| crystal | method | remark | κ_min (Cahill-Pohl, 300 K) [W m⁻¹ K⁻¹] | high-temperature limit of the Cahill-Pohl minimum thermal conductivity [W m⁻¹ K⁻¹] | longitudinal wave velocity [km/s] | transverse speed of sound [km/s] |
|---|---|---|---|---|---|---|
| amorphous Ti79Ta21 oxide | r2SCAN+rVV10 | a learned potential made the glass | 1.1 | 1.3 | 5.70 | 3.00 |
| a-Al0.65Zr0.24Si0.11O1.675 | r2SCAN+rVV10 | a learned potential made the glass | 1.2 | 1.5 | 6.92 | 3.65 |